Computed values

When orthorhombic La2YRu (Pnma, orthorhombic) is calculated with r2SCAN, the formation energy relative to the convex hull is 50 meV/atom, the crystal binding energy relative to isolated atoms is 4.80 eV/atom, the density of states at the Fermi level is 0.98 per eV per atom, the unrenormalized Sommerfeld coefficient γ0 is 9.28 mJ/(mol K²) and the mass per unit volume is 6.58 g/cm3.
When Sc2WO6 (P42/mnm) is calculated with r2SCAN, the heat capacity at constant volume (50 K) is 18.9 J/(mol K), the heat capacity at constant volume (100 K) is 61.2 J/(mol K), the heat capacity at constant volume (200 K) is 130.5 J/(mol K), the heat capacity at constant volume (298 K) is 168.3 J/(mol K), the heat capacity at constant volume (600 K) is 207.0 J/(mol K) and the heat capacity at constant volume (1000 K) is 217.8 J/(mol K).
We ran PBEsol+DMFT on tetragonal NbAuAl2 (P4/mmm, tetragonal) ((100) plane strained biaxially by -1%) and found that its linear specific heat coefficient γ is 3.648 mJ/(mol K²).
When cubic La4Pd12Au (Im-3m, cubic) is calculated with r2SCAN, the formation energy relative to the convex hull is 0.0 meV/atom, the crystal binding energy relative to isolated atoms is 4.82 eV/atom, the density of states at the Fermi level is 0.25 per eV per atom, the unrenormalized Sommerfeld coefficient γ0 is 10.0 mJ/(mol K²), the mass per unit volume is 10.37 g/cm3 and the ΔEf with SOC is -0.798 eV/atom.
We ran r2SCAN on Fe4Ni3Pt (Pmma) and found that its formation energy relative to the convex hull is 40 meV/atom, its crystal binding energy relative to isolated atoms is 4.92 eV/atom, its density of states at the Fermi level is 0.65 per eV per atom, its unrenormalized Sommerfeld coefficient γ0 is 12.16 mJ/(mol K²), its mass per unit volume is 10.35 g/cm3 and its ΔEf with SOC is -0.133 eV/atom.
When a 2D sheet of 1T-niobium ditelluride (NbTe2) (1-layer) is calculated with PBEsol+DMFT, the linear specific heat coefficient γ is 9.459 mJ/(mol K²).
We ran r2SCAN on trigonal ZrGe2O6 (P-31m, trigonal) and found that its S_vib at 50 K is 4.5 J/(mol K), its S_vib at 100 K is 23.4 J/(mol K), its S_vib at 200 K is 79.2 J/(mol K), its S_vib at 298 K is 135.0 J/(mol K), its S_vib at 600 K is 264.6 J/(mol K) and its S_vib at 1000 K is 372.6 J/(mol K).
We ran r2SCAN on tetragonal Sc2Ru5SnB2 (P4/mbm, tetragonal) and found that its formation energy relative to the convex hull is 22 meV/atom, its crystal binding energy relative to isolated atoms is 6.09 eV/atom, its density of states at the Fermi level is 0.79 per eV per atom, its unrenormalized Sommerfeld coefficient γ0 is 18.7 mJ/(mol K²), its mass per unit volume is 8.88 g/cm3 and its ΔEf with SOC is -0.567 eV/atom.